formula	space group	method	remark	total spin moment [μB/formula unit]
ThNCl (thorium nitride chloride)	P4/nmm, tetragonal	vdW-DF-cx	-	0.00
LaYIn₆	P4/mmm, tetragonal	r2SCAN	-	0.00
Sc2Rh3Au3	Pmmm	r2SCAN	-	0.00
anti-Ruddlesden-Popper Ba₄Sb₂O	I4/mmm, tetragonal	r2SCAN	-	0.00
TiNi₆Pt₄ZnAl₈	P6̄m2, hexagonal	r2SCAN	-	0.00
Sc₂MgSi₂	P4/mbm, tetragonal	r2SCAN	-	0.00
Cd₂MoSiO₆	Fm3̄m, cubic	PBEsol	another spin order may be lower	1.51
LuBO₃ (lutetium orthoborate)	P6̄2c, hexagonal	PBE0	-	0.00
KVWBr₆	R3, rhombohedral	r²SCAN+rVV10	-	0.00
CaAg2Al3	P6/mmm	r²SCAN+rVV10	-	0.00
CsRbAgTaTe4	P-1	r²SCAN+rVV10	-	0.00
BaSr3Te2Se2	R-3m	r²SCANh	-	0.00